DFT results

At the r²SCAN+rVV10 level, amorphous aluminum silicon yttrium oxide (Si/(Al+Si+Y) = 0.23, Y/(Al+Si+Y) = 0.16) (remark: a learned potential made the glass) shows a vibrational entropy S_vib at 300 K of 1.77 k_B per atom and a zero-point vibrational energy (ZPVE) of 90.0 meV atom⁻¹.
At the r²SCAN+rVV10 level, amorphous B59N30H11 at 1.821 g/cm³ (remark: a learned potential made the glass) shows a vibrational entropy S_vib at 300 K of 0.896 k_B per atom and a zero-point vibrational energy (ZPVE) of 151 meV atom⁻¹.
At the r²SCAN+rVV10 level, amorphous Ge-Te-Sb-As (30 at.% Te, 20 at.% Sb and 6 at.% As, balance Ge) (remark: a learned potential made the glass) shows a vibrational entropy S_vib at 300 K of 5.17 k_B per atom and a zero-point vibrational energy (ZPVE) of 23.4 meV atom⁻¹.
At the r²SCAN+rVV10 level, amorphous Hf-Si-O (cation ratio Hf:Si = 70:30) (remark: a learned potential made the glass) shows a vibrational entropy S_vib at 300 K of 2.23 k_B per atom and a zero-point vibrational energy (ZPVE) of 78.6 meV atom⁻¹.
According to r²SCAN, amorphous W-Si (35 at.% Si, balance W) (remark: a learned potential made the glass) has a vibrational entropy S_vib at 300 K of 3.76 k_B per atom and a zero-point vibrational energy (ZPVE) of 37.9 meV atom⁻¹.
According to r²SCAN+rVV10, amorphous HfScAlON (24.2 at.% Hf, 10.6 at.% Sc, 3 at.% Al, 48.5 at.% O and 13.7 at.% N) (remark: a learned potential made the glass) has a vibrational entropy S_vib at 300 K of 2.33 k_B per atom and a zero-point vibrational energy (ZPVE) of 69.6 meV atom⁻¹.
According to r²SCAN+rVV10, amorphous In58Ge23Mg19 oxide (remark: a learned potential made the glass) has a vibrational entropy S_vib at 300 K of 2.48 k_B per atom and a zero-point vibrational energy (ZPVE) of 66.9 meV atom⁻¹.
According to r²SCAN+rVV10, amorphous Sn48Ge20In16Zn16 oxide (remark: a learned potential made the glass) has a vibrational entropy S_vib at 300 K of 2.39 k_B per atom and a zero-point vibrational energy (ZPVE) of 68.7 meV atom⁻¹.
According to r²SCAN+rVV10, amorphous Zr90Ba10 oxynitride with 40% N (remark: a learned potential made the glass) has a vibrational entropy S_vib at 300 K of 2.41 k_B per atom and a zero-point vibrational energy (ZPVE) of 66.0 meV atom⁻¹.
At the r²SCAN+rVV10 level, amorphous SiMgON (28.3 at.% Si, 12.1 at.% Mg, 41.1 at.% O and 18.5 at.% N) (remark: a learned potential made the glass) shows a vibrational entropy S_vib at 300 K of 1.61 k_B per atom and a zero-point vibrational energy (ZPVE) of 98.8 meV atom⁻¹.
At the r²SCAN+rVV10 level, amorphous Te-As-Si (15 at.% As and 10 at.% Si, balance Te) (remark: a learned potential made the glass) shows a vibrational entropy S_vib at 300 K of 5.65 k_B per atom and a zero-point vibrational energy (ZPVE) of 22.1 meV atom⁻¹.
At the r²SCAN+rVV10 level, amorphous Si40Al38B22 oxynitride with 17% N (remark: a learned potential made the glass) shows a vibrational entropy S_vib at 300 K of 1.56 k_B per atom and a zero-point vibrational energy (ZPVE) of 106 meV atom⁻¹.
At the r²SCAN+rVV10 level, amorphous Si73Zr20Ca7 oxynitride with 42% N (remark: a learned potential made the glass) shows a vibrational entropy S_vib at 300 K of 1.68 k_B per atom and a zero-point vibrational energy (ZPVE) of 97.1 meV atom⁻¹.
According to r²SCAN+rVV10, amorphous AlLaBaON (31.8 at.% Al, 6.7 at.% La, 6.3 at.% Ba, 37.5 at.% O and 17.7 at.% N) (remark: a learned potential made the glass) has a vibrational entropy S_vib at 300 K of 2.12 k_B per atom and a zero-point vibrational energy (ZPVE) of 79.0 meV atom⁻¹.
According to r²SCAN+rVV10, amorphous tantalum bismuth germanium oxide (Bi/(Ta+Bi+Ge) = 0.35, Ge/(Ta+Bi+Ge) = 0.13) (remark: a learned potential made the glass) has a vibrational entropy S_vib at 300 K of 2.75 k_B per atom and a zero-point vibrational energy (ZPVE) of 65.9 meV atom⁻¹.
According to r²SCAN+rVV10, amorphous SiBON (38.4 at.% Si, 3.8 at.% B, 8.7 at.% O and 49.2 at.% N) (remark: a learned potential made the glass) has a vibrational entropy S_vib at 300 K of 1.20 k_B per atom and a zero-point vibrational energy (ZPVE) of 113 meV atom⁻¹.
According to r²SCAN+rVV10, amorphous tin aluminum oxide (Al/(Sn+Al) = 0.38) (remark: a learned potential made the glass) has a vibrational entropy S_vib at 300 K of 2.06 k_B per atom and a zero-point vibrational energy (ZPVE) of 76.7 meV atom⁻¹.
At the r²SCAN+rVV10 level, amorphous silicon phosphorus zirconium oxide (P/(Si+P+Zr) = 0.2, Zr/(Si+P+Zr) = 0.13) (remark: a learned potential made the glass) shows a vibrational entropy S_vib at 300 K of 1.80 k_B per atom and a zero-point vibrational energy (ZPVE) of 101 meV atom⁻¹.
At the r²SCAN+rVV10 level, amorphous Zn65Zr28Ga7 oxide (remark: a learned potential made the glass) shows a vibrational entropy S_vib at 300 K of 2.65 k_B per atom and a zero-point vibrational energy (ZPVE) of 61.3 meV atom⁻¹.
At the r²SCAN+rVV10 level, amorphous Al68Hf20Nb12 oxide (remark: a learned potential made the glass) shows a vibrational entropy S_vib at 300 K of 1.84 k_B per atom and a zero-point vibrational energy (ZPVE) of 83.3 meV atom⁻¹.
At the r²SCAN+rVV10 level, amorphous Nb45Ta33Hf22 oxide (remark: a learned potential made the glass) shows a vibrational entropy S_vib at 300 K of 2.43 k_B per atom and a zero-point vibrational energy (ZPVE) of 71.0 meV atom⁻¹.
At the r²SCAN+rVV10 level, amorphous In44Ga28Zn28 oxide (remark: a learned potential made the glass) shows a vibrational entropy S_vib at 300 K of 2.65 k_B per atom and a zero-point vibrational energy (ZPVE) of 62.3 meV atom⁻¹.
At the r²SCAN+rVV10 level, amorphous Bi53Pb28Al19 oxide (remark: a learned potential made the glass) shows a vibrational entropy S_vib at 300 K of 3.43 k_B per atom and a zero-point vibrational energy (ZPVE) of 54.1 meV atom⁻¹.
At the r²SCAN+rVV10 level, amorphous Zr-Ti-O (cation ratio Zr:Ti = 65:35) (remark: a learned potential made the glass) shows a vibrational entropy S_vib at 300 K of 2.16 k_B per atom and a zero-point vibrational energy (ZPVE) of 70.8 meV atom⁻¹.
At the r²SCAN level, amorphous Fe-Co-B (18 at.% Co and 10 at.% B, balance Fe) (remark: a learned potential made the glass) shows a vibrational entropy S_vib at 300 K of 3.28 k_B per atom and a zero-point vibrational energy (ZPVE) of 42.7 meV atom⁻¹.
At the r²SCAN+rVV10 level, amorphous Ge-Se-Si-Te (34 at.% Se, 15 at.% Si and 5 at.% Te, balance Ge) (remark: a learned potential made the glass) shows a vibrational entropy S_vib at 300 K of 4.33 k_B per atom and a zero-point vibrational energy (ZPVE) of 32.9 meV atom⁻¹.
At the r²SCAN+rVV10 level, amorphous Ge40Te42Se18 (remark: a learned potential made the glass) shows a vibrational entropy S_vib at 300 K of 5.36 k_B per atom and a zero-point vibrational energy (ZPVE) of 22.5 meV atom⁻¹.
According to r²SCAN, amorphous Co-B-Hf-Ni (28 at.% B, 10 at.% Hf and 6 at.% Ni, balance Co) (remark: a learned potential made the glass) has a vibrational entropy S_vib at 300 K of 2.95 k_B per atom and a zero-point vibrational energy (ZPVE) of 52.4 meV atom⁻¹.
At the r²SCAN level, amorphous Fe-Co-B (34 at.% Co and 14 at.% B, balance Fe) (remark: a learned potential made the glass) shows a vibrational entropy S_vib at 300 K of 3.22 k_B per atom and a zero-point vibrational energy (ZPVE) of 44.4 meV atom⁻¹.
According to r²SCAN+rVV10, amorphous As34In9Se57 (remark: a learned potential made the glass) has a vibrational entropy S_vib at 300 K of 5.04 k_B per atom and a zero-point vibrational energy (ZPVE) of 25.5 meV atom⁻¹.
At the r²SCAN level, amorphous Ni-Zr (19 at.% Zr, balance Ni) (remark: a learned potential made the glass) shows a vibrational entropy S_vib at 300 K of 3.85 k_B per atom and a zero-point vibrational energy (ZPVE) of 33.5 meV atom⁻¹.
At the r²SCAN+rVV10 level, amorphous SiAlON (35.8 at.% Si, 4.9 at.% Al, 20.2 at.% O and 39.2 at.% N) (remark: a learned potential made the glass) shows a vibrational entropy S_vib at 300 K of 1.31 k_B per atom and a zero-point vibrational energy (ZPVE) of 108 meV atom⁻¹.